- tetragonal CsSrCl3: PBEsol unit cell volume 341.4 Å³, number of formula units Z 2
- Pt3Sn2S2 in R-3m: SG4 unit cell volume (hexagonal axes, 21 atoms) 410.5 Å³
- YIrZn in P-62m: r2SCAN unit cell volume (Z = 3) 169.9 Å³, volume per atom 18.88 Å³
- K4LiSn2N3 in P1: r2SCAN unit cell volume 4834 Å³, number of formula units Z 16, volume per atom 30.21 Å³
- Hf2PtS4Se2 in P3m1: vdW-DF3-opt1 unit cell volume 194.3 Å³, number of atoms in the cell 9
- Ge2HfN4 in P21/m: MACE-MPA-0 (machine-learned potential) unit cell volume (14 atoms) 192.7 Å³
- NH4I3 in Pnma: r2SCAN+rVV10 unit cell volume 667.2 Å³, number of atoms in the cell 32, volume per atom 20.85 Å³
- HfV2Al4 in I4/mmm: PET-OMAD-S (machine-learned potential) unit cell volume 215.7 Å³, number of atoms in the cell 14
- cuprite-type Ag2O: optB88-vdW unit cell volume (Z = 2) 111.4 Å³
- In3AlP4 in Pmm2: HISS unit cell volume 190.8 Å³, number of atoms in the cell 8
- PdPtSn2S8 in P-1: HSE06+D3(BJ) unit cell volume (Z = 1) 235.2 Å³
- Be2Sn2AsP3 in C2: r2SCAN unit cell volume (16 atoms) 327.0 Å³, volume per atom 20.44 Å³
- LiRhGe4 in I4/mcm: r2SCAN+rVV10 unit cell volume 376.6 Å³, number of atoms in the cell 24
- Ra2SiS4 in C2/m: r2SCANh unit cell volume (Z = 4) 802.2 Å³, volume per atom 28.65 Å³
- AuSn2 in Pnnm: PBEsol unit cell volume (Z = 2) 148.6 Å³
- Ti4NiAg in Cmmm: SevenNet-0 (machine-learned potential) unit cell volume (12 atoms) 194.4 Å³, volume per atom 16.20 Å³
- CaPa2N4 in Cmcm: r2SCAN unit cell volume (Z = 4) 436.8 Å³
- Ti2Ta2C3 in C2/m: HSE06 unit cell volume (14 atoms) 166.6 Å³
- Hf3PdCoCuAl3 in P-6: MACE-MPA-0 (machine-learned potential) unit cell volume 147.9 Å³, number of atoms in the cell 9, volume per atom 16.43 Å³
- MnNi6Al in P4/mmm: PBE unit cell volume 90.60 Å³, number of atoms in the cell 8
- rock-salt GeSe: PBE unit cell volume (8 atoms) 181.3 Å³, volume per atom 22.66 Å³
- MoNb2W3 in P4/mmm: TPSS unit cell volume 98.47 Å³, number of formula units Z 1
- SrHgO2 in R-3m: PBEsol unit cell volume (hexagonal axes, 12 atoms) 240.9 Å³
- NaAlSnTe2Se2 in C2: LDA unit cell volume 429.7 Å³, number of formula units Z 2